{"compound": "chalcopyrite CuGaTe2", "space_group": "I-42d", "method": "a search for surface states (r2SCAN)", "remark": "may differ on a face or cut of like energy", "theoretical extent of unoccupied surface states into the band gap [eV]": 0.00, "theoretical extension of filled surface states into the gap from the valence band edge [eV]": 0.00, "theoretical portion of the bandgap spanned by surface states [eV]": 0.00}